With DFT (PBE), we obtain for Mg4ScNbO8 in I-4 a unit cell volume (28 atoms) of 385.8 Å³.
With rMS-RPBEl, we obtain for CuAl2Si in P63/mmc a unit cell volume (8 atoms) of 123.5 Å³.
Calculations on C15 ZrCo2 in Fd-3m with r2SCAN meta-GGA yield a unit cell volume (Z = 8) of 335.0 Å³.
Calculations on RbSbTe2 in R3m with DFT (PBEsol) yield a unit cell volume (hexagonal axes) of 437.5 Å³ and a number of formula units Z of 3.
With SevenNet-0 (machine-learned potential), we obtain for TaAu3Al2 in P4/mmm a unit cell volume of 103.2 Å³ and a number of atoms in the cell of 6.
With rVV10, we obtain for hexagonal P4O10 in R3c a unit cell volume (hexagonal axes) of 1173 Å³, a number of atoms in the cell of 84 and a volume per atom of 13.96 Å³.
Calculations on BaAg2HfSeS3 in P1 with AM05 yield a unit cell volume of 201.8 Å³ and a number of atoms in the cell of 8.
Calculations on NaAlZr2O6 in P4/mmm with MACE-MPA-0 (machine-learned potential) yield a unit cell volume (10 atoms) of 140.7 Å³.
Calculations on Hf2Ir5Cu in I4/mmm with DFT (PBE) yield a unit cell volume (16 atoms) of 247.2 Å³ and a volume per atom of 15.45 Å³.
With r2SCAN meta-GGA, we obtain for Ag7Pt2 in I4/mmm a unit cell volume of 301.2 Å³ and a number of formula units Z of 2.
Calculations on rock-salt SnS in Fm-3m with DFT-LDA yield a unit cell volume (Z = 4) of 184.9 Å³.
With SCAN+rVV10, we obtain for Os2B3 in P63/mmc a unit cell volume (10 atoms) of 94.41 Å³.
With r2SCAN meta-GGA, we obtain for BeAl3ZrN5 in R3m a unit cell volume (hexagonal axes, 30 atoms) of 314.4 Å³.
Calculations on Sr2MnTiO5 in Ima2 with r2SCAN+U yield a unit cell volume of 493.9 Å³, a number of formula units Z of 4 and a volume per atom of 13.72 Å³.
Calculations on NbV3CN3 in P3m1 with HSE06 hybrid DFT yield a unit cell volume of 72.57 Å³ and a number of formula units Z of 1.
With PBE+U, we obtain for AgCoF5 in C2/c a unit cell volume (Z = 4) of 415.8 Å³ and a volume per atom of 14.85 Å³.